Calculated properties

We ran PET-OMAD-S (machine-learned potential) on KNa₅Sb₂ (P3m1) and found that its volume of the unit cell is 247.2 Å³ and its number of formula units Z is 1.
We ran PET-OMAD-S (machine-learned potential) on CSi (P-6m2) and found that its unit cell volume is 17.80 Å³ and its number of formula units Z is 1.